First-principles data

ordered Ga0.5Al0.5Sb (Pmm2); GGA-PBEsol; frequency of the lowest Γ-point optical mode (negative values denote imaginary frequencies) 44.74 1/cm; direction-averaged CLTE at 300 K 4.716 ppm/K; Grüneisen parameter at 300 K 0.561; isobaric heat capacity C_p at T = 300 K 46.66 J/(mol K); entropy at 298.15 K 72.72 J/(mol K)
As4BeMgPb2 (I-4); GGA-PBEsol; frequency of the lowest Γ-point optical mode (negative values denote imaginary frequencies) 46.46 1/cm; direction-averaged CLTE at 300 K 4.406 ppm/K; Grüneisen parameter at 300 K 0.470; isobaric heat capacity C_p at T = 300 K 183.12 J/(mol K); entropy at 298.15 K 290.56 J/(mol K)
Cu2InZr (Fm-3m); PET-OMAD-S (machine-learned potential); frequency of the lowest Γ-point optical mode (negative values denote imaginary frequencies) 130.6 1/cm; direction-averaged CLTE at 300 K 14.26 ppm/K; Grüneisen parameter at 300 K 2.050; isobaric heat capacity C_p at T = 300 K 98.48 J/(mol K); entropy at 298.15 K 150.72 J/(mol K)
Cd2SeTe (P3m1); GGA-PBEsol; frequency of the lowest Γ-point optical mode (negative values denote imaginary frequencies) 31.29 1/cm; direction-averaged CLTE at 300 K 4.206 ppm/K; α_⊥c(300 K) 5.106 ppm/K; linear expansion coefficient α_∥c at 300 K 2.406 ppm/K; Grüneisen parameter at 300 K 0.448; isobaric heat capacity C_p at T = 300 K 97.08 J/(mol K)
Y3AlC (Pm-3m); PET-OMAD-S (machine-learned potential); frequency of the lowest Γ-point optical mode (negative values denote imaginary frequencies) 101.6 1/cm; direction-averaged CLTE at 300 K 10.19 ppm/K; Grüneisen parameter at 300 K 1.436; isobaric heat capacity C_p at T = 300 K 114.75 J/(mol K); entropy at 298.15 K 159.50 J/(mol K)
Sc2AlN3 (P2/m); PET-OMAD-S (machine-learned potential); frequency of the lowest Γ-point optical mode (negative values denote imaginary frequencies) 157.5 1/cm; direction-averaged CLTE at 300 K 10.19 ppm/K; Grüneisen parameter at 300 K 2.177; isobaric heat capacity C_p at T = 300 K 113.52 J/(mol K); entropy at 298.15 K 92.46 J/(mol K)
PbSiO4 (P2/c); r²SCAN; frequency of the lowest Γ-point optical mode (negative values denote imaginary frequencies) 100.9 1/cm; direction-averaged CLTE at 300 K 5.777 ppm/K; Grüneisen parameter at 300 K 1.198; isobaric heat capacity C_p at T = 300 K 104.34 J/(mol K); entropy at 298.15 K 94.08 J/(mol K)
ScAl2Si2 (P-3m1); GGA-PBEsol; frequency of the lowest Γ-point optical mode (negative values denote imaginary frequencies) 158.5 1/cm; direction-averaged CLTE at 300 K 10.38 ppm/K; Grüneisen parameter at 300 K 1.332; isobaric heat capacity C_p at T = 300 K 111.55 J/(mol K); entropy at 298.15 K 124.10 J/(mol K)
Zr2PtRuSi2 (Pmn21); r²SCAN; frequency of the lowest Γ-point optical mode (negative values denote imaginary frequencies) 97.35 1/cm; direction-averaged CLTE at 300 K 7.535 ppm/K; Grüneisen parameter at 300 K 1.899; isobaric heat capacity C_p at T = 300 K 139.32 J/(mol K); entropy at 298.15 K 173.34 J/(mol K)
RhRuTi2 (Fm-3m); r²SCAN; frequency of the lowest Γ-point optical mode (negative values denote imaginary frequencies) 177.5 1/cm; direction-averaged CLTE at 300 K 8.269 ppm/K; Grüneisen parameter at 300 K 1.988; isobaric heat capacity C_p at T = 300 K 96.60 J/(mol K); entropy at 298.15 K 123.12 J/(mol K)
NbP2 (niobium diphosphide) (C2/m); r²SCAN; frequency of the lowest Γ-point optical mode (negative values denote imaginary frequencies) 175.1 1/cm; direction-averaged CLTE at 300 K 5.395 ppm/K; Grüneisen parameter at 300 K 1.166; isobaric heat capacity C_p at T = 300 K 64.41 J/(mol K); entropy at 298.15 K 62.76 J/(mol K)
IrMgNiSc (F-43m); GGA-PBEsol; frequency of the lowest Γ-point optical mode (negative values denote imaginary frequencies) 141.0 1/cm; direction-averaged CLTE at 300 K 10.84 ppm/K; Grüneisen parameter at 300 K 1.749; isobaric heat capacity C_p at T = 300 K 94.60 J/(mol K); entropy at 298.15 K 124.36 J/(mol K)
LaV2Si2C (P4/mmm); GGA-PBEsol; frequency of the lowest Γ-point optical mode (negative values denote imaginary frequencies) 160.3 1/cm; direction-averaged CLTE at 300 K 7.080 ppm/K; Grüneisen parameter at 300 K 1.445; isobaric heat capacity C_p at T = 300 K 128.58 J/(mol K); entropy at 298.15 K 130.32 J/(mol K)
chalcopyrite MgSb2Sn; PET-OMAD-S (machine-learned potential); frequency of the lowest Γ-point optical mode (negative values denote imaginary frequencies) 50.21 1/cm; direction-averaged CLTE at 300 K -3.372 ppm/K; Grüneisen parameter at 300 K -0.376; isobaric heat capacity C_p at T = 300 K 95.20 J/(mol K); entropy at 298.15 K 160.88 J/(mol K)
MgHfPd2 (Fm-3m); GGA-PBEsol; frequency of the lowest Γ-point optical mode (negative values denote imaginary frequencies) 102.6 1/cm; direction-averaged CLTE at 300 K 11.18 ppm/K; Grüneisen parameter at 300 K 1.996; isobaric heat capacity C_p at T = 300 K 98.56 J/(mol K); entropy at 298.15 K 154.08 J/(mol K)
GeHf2O8Sn (Cmmm); GGA-PBEsol; frequency of the lowest Γ-point optical mode (negative values denote imaginary frequencies) 81.85 1/cm; mean electronic dielectric constant ε_∞ 4.610; direction-averaged CLTE at 300 K 3.593 ppm/K; Grüneisen parameter at 300 K 0.854; isobaric heat capacity C_p at T = 300 K 226.9 J/(mol K); entropy at 298.15 K 219.5 J/(mol K)
GePbSi4 (Imm2); GGA-PBEsol; frequency of the lowest Γ-point optical mode (negative values denote imaginary frequencies) 53.88 1/cm; direction-averaged CLTE at 300 K 3.268 ppm/K; Grüneisen parameter at 300 K 0.453; isobaric heat capacity C_p at T = 300 K 129.90 J/(mol K); entropy at 298.15 K 168.48 J/(mol K)
RhAs2 (rhodium diarsenide) (P21/c); r²SCAN; frequency of the lowest Γ-point optical mode (negative values denote imaginary frequencies) 103.1 1/cm; direction-averaged CLTE at 300 K 6.904 ppm/K; Grüneisen parameter at 300 K 1.390; isobaric heat capacity C_p at T = 300 K 69.42 J/(mol K); entropy at 298.15 K 83.25 J/(mol K)
TiRhAl2 (P-6m2); r²SCAN; frequency of the lowest Γ-point optical mode (negative values denote imaginary frequencies) 135.5 1/cm; direction-averaged CLTE at 300 K 9.226 ppm/K; α_⊥c(300 K) 11.20 ppm/K; linear expansion coefficient α_∥c at 300 K 5.276 ppm/K; Grüneisen parameter at 300 K 1.526; isobaric heat capacity C_p at T = 300 K 92.80 J/(mol K)
GaAlAs2 (P21/m); GGA-PBEsol; frequency of the lowest Γ-point optical mode (negative values denote imaginary frequencies) 45.20 1/cm; direction-averaged CLTE at 300 K 5.614 ppm/K; Grüneisen parameter at 300 K 0.674; isobaric heat capacity C_p at T = 300 K 91.48 J/(mol K); entropy at 298.15 K 123.88 J/(mol K)
CdPSbSn (I212121); GGA-PBEsol; frequency of the lowest Γ-point optical mode (negative values denote imaginary frequencies) 40.58 1/cm; direction-averaged CLTE at 300 K 4.321 ppm/K; Grüneisen parameter at 300 K 0.498; isobaric heat capacity C_p at T = 300 K 94.44 J/(mol K); entropy at 298.15 K 159.12 J/(mol K)
Al2Se5 (I4/m); r²SCAN; frequency of the lowest Γ-point optical mode (negative values denote imaginary frequencies) 94.65 1/cm; direction-averaged CLTE at 300 K 14.08 ppm/K; α_⊥c(300 K) 17.39 ppm/K; linear expansion coefficient α_∥c at 300 K 7.474 ppm/K; Grüneisen parameter at 300 K 0.607; isobaric heat capacity C_p at T = 300 K 161.77 J/(mol K)
AgCa2Sn (Fm-3m); r²SCAN; frequency of the lowest Γ-point optical mode (negative values denote imaginary frequencies) 52.44 1/cm; direction-averaged CLTE at 300 K 19.13 ppm/K; Grüneisen parameter at 300 K 1.640; isobaric heat capacity C_p at T = 300 K 100.52 J/(mol K); entropy at 298.15 K 180.04 J/(mol K)
Ca2SbI (R-3m); r²SCAN; frequency of the lowest Γ-point optical mode (negative values denote imaginary frequencies) 48.21 1/cm; direction-averaged CLTE at 300 K 23.52 ppm/K; α_⊥c(300 K) 19.99 ppm/K; linear expansion coefficient α_∥c at 300 K 30.58 ppm/K; Grüneisen parameter at 300 K 1.665; isobaric heat capacity C_p at T = 300 K 100.16 J/(mol K)
Al2CoFe (Fm-3m); r²SCAN; frequency of the lowest Γ-point optical mode (negative values denote imaginary frequencies) 258.9 1/cm; direction-averaged CLTE at 300 K 8.043 ppm/K; Grüneisen parameter at 300 K 1.519; isobaric heat capacity C_p at T = 300 K 87.28 J/(mol K); entropy at 298.15 K 82.04 J/(mol K)
AlCdCuS3 (Cm); PET-OMAD-S (machine-learned potential); frequency of the lowest Γ-point optical mode (negative values denote imaginary frequencies) 57.87 1/cm; direction-averaged CLTE at 300 K 6.127 ppm/K; Grüneisen parameter at 300 K 0.751; isobaric heat capacity C_p at T = 300 K 133.98 J/(mol K); entropy at 298.15 K 184.62 J/(mol K)
NiAs-type cobalt monoantimonide (CoSb); GGA-PBEsol; frequency of the lowest Γ-point optical mode (negative values denote imaginary frequencies) 155.1 1/cm; direction-averaged CLTE at 300 K 9.877 ppm/K; α_⊥c(300 K) 9.815 ppm/K; linear expansion coefficient α_∥c at 300 K 10.00 ppm/K; Grüneisen parameter at 300 K 1.843; isobaric heat capacity C_p at T = 300 K 48.72 J/(mol K) [lab value: linear thermal expansion coefficient 12.5 10⁻⁶/K (300 K), heat capacity 51.2 J/(mol K) (290 to 373 K, mean over 17-100 C)]
AlRh2Ta (P4/mmm); r²SCAN; frequency of the lowest Γ-point optical mode (negative values denote imaginary frequencies) 132.2 1/cm; direction-averaged CLTE at 300 K 7.921 ppm/K; Grüneisen parameter at 300 K 2.101; isobaric heat capacity C_p at T = 300 K 94.48 J/(mol K); entropy at 298.15 K 122.64 J/(mol K)
NiAs-type IrSn (P63/mmc); r²SCAN; frequency of the lowest Γ-point optical mode (negative values denote imaginary frequencies) 102.8 1/cm; direction-averaged CLTE at 300 K 7.399 ppm/K; α_⊥c(300 K) 7.504 ppm/K; linear expansion coefficient α_∥c at 300 K 7.190 ppm/K; Grüneisen parameter at 300 K 1.824; isobaric heat capacity C_p at T = 300 K 49.28 J/(mol K)
PbFCl-type lanthanum fluoroselenide (LaSeF) (P4/nmm); GGA-PBEsol; frequency of the lowest Γ-point optical mode (negative values denote imaginary frequencies) 80.92 1/cm; direction-averaged CLTE at 300 K 13.93 ppm/K; α_⊥c(300 K) 14.47 ppm/K; linear expansion coefficient α_∥c at 300 K 12.83 ppm/K; Grüneisen parameter at 300 K 1.931; isobaric heat capacity C_p at T = 300 K 72.30 J/(mol K)
AsIn3PSb (Cm); r²SCAN; frequency of the lowest Γ-point optical mode (negative values denote imaginary frequencies) 47.20 1/cm; direction-averaged CLTE at 300 K 5.018 ppm/K; Grüneisen parameter at 300 K 0.628; isobaric heat capacity C_p at T = 300 K 141.66 J/(mol K); entropy at 298.15 K 229.80 J/(mol K)
AlCoFeTi (F-43m); r²SCAN; frequency of the lowest Γ-point optical mode (negative values denote imaginary frequencies) 285.6 1/cm; direction-averaged CLTE at 300 K 6.942 ppm/K; Grüneisen parameter at 300 K 1.451; isobaric heat capacity C_p at T = 300 K 86.40 J/(mol K); entropy at 298.15 K 81.60 J/(mol K)